First-principles data

PtSSnTe<sub>3</sub> (P3m1, no. 156), uniaxial strain ε = -1% along [11-20]; rVV10; lowest optical phonon at the zone centre (negative if imaginary): 31.59 cm⁻¹
Ni2CuSn (Fm-3m), at 4 GPa; rSCAN; density of states within about 0.2 eV of the Fermi level: 0.498 states/eV per atom; mean Fermi velocity: 6.715 10⁵ m/s
Ga<sub>4</sub>Ge<sub>2</sub>Sc<sub>3</sub> (P-62m, no. 189); DFT (r2SCAN); mean Bader basin volume (Sc): 12.0 Å³; mean Bader basin volume (Ga): 18.7 Å³; mean Bader basin volume (Ge): 24.8 Å³
K3TmOs2O9 (P-3m1); DFT (r2SCAN); volume: 13 Å³/atom
cubic AlP, V<sub>Al</sub>; r2SCAN with HSE06 band edges (remark: further charges may be stable); zero phonon line (electron capture at charge 0): 1.24 eV; relaxation energy (electron capture at charge 0): 0.35 eV; mean phonon energy (electron capture at charge 0): 32 meV; lower bound on the Huang Rhys factor (electron capture at charge 0): 10.8; classical barrier to nonradiative capture (electron capture at charge 0): 0.57 eV; emission peak if radiative (electron capture at charge 0): 0.89 eV
CrNb2O6 (C2/m); r2SCAN+U; electron density of states mass: 4.4 m_e; effective density of conduction states at 300 K: 2.3e+20 per cm³; distance to the next conduction band of its spin: 0.20 eV; hole mass: 27 m_e; hole density of states mass: 19 m_e; effective density of valence states at 300 K: 2.1e+21 per cm³
Cs<sub>3</sub>Np<sub>2</sub>Se<sub>6</sub>Tl (C2/m, no. 12); r2SCAN+rVV10; nearest neighbours (Np–Se): 2.68 Å; nearest neighbours (Tl–Se): 3.20 Å; nearest neighbours (Cs–Se): 3.46 Å
Al<sub>4</sub>CO<sub>4</sub> (I-4, no. 82); SevenNet-l3i5+D3(BJ) (machine-learned potential) (remark: without LO-TO splitting); top optical phonon: 836 cm-1
N<sub>2</sub>PtSr<sub>2</sub> (I4/mmm, no. 139), at T = 300 K; DFT (r2SCAN); lattice thermal conductivity (a): 6.8 W/(m K); lattice thermal conductivity (b): 6.8 W/(m K); lattice thermal conductivity (c): 9.6 W/(m K)
PtRuSb<sub>2</sub>Zr<sub>2</sub> (I-42d, no. 122); r2SCAN + SOC (remark: The undoped crystal's own electrons and holes change the coefficient by 10 μV/K or more up to 10¹⁸ per cm³ at 900 K, and the second set's often at heavier doping and lower temperature too. Those values hang on the gap, and on giving electrons and holes the same relaxation time. HSE06 gives these bands a gap of 1.59 eV); undoped conductivity over relaxation time (600 K): 2.3e-05 ×10¹⁸ per Ω m s; undoped conductivity over relaxation time (900 K): 0.0036 ×10¹⁸ per Ω m s
CuGaO<sub>4</sub>Pt (Imma, no. 74), conduction-band electrons; r2SCAN + SOC (remark: The undoped crystal's own electrons and holes change the coefficient by 10 μV/K or more up to 10¹⁹ per cm³ at 600 K and up to 10²⁰ at 900 K, and the second set's often at heavier doping and lower temperature too. Those values hang on the gap, and on giving electrons and holes the same relaxation time. r2SCAN usually makes a gap too narrow. HSE06 gives these bands a gap of 1.43 eV); highest power factor over relaxation time (300 K): 13 ×10¹⁰ W/(m K² s); highest power factor over relaxation time (600 K): 34 ×10¹⁰ W/(m K² s); highest power factor over relaxation time (900 K): 51 ×10¹⁰ W/(m K² s)
Ga<sub>2</sub>TaV (Pm, no. 6); hybrid DFT (HSE06); volume: 15 Å³/atom